Simulation summary

When CuNa₂O₂ (space group Immm, orthorhombic) is calculated with r²SCAN+U, the Curie-Weiss temperature θCW is -9.0 K.
When Au₂La₃Sn₂ (space group C2/m, monoclinic) is calculated with DFT-r2SCAN, the incompressibility is 66 GPa.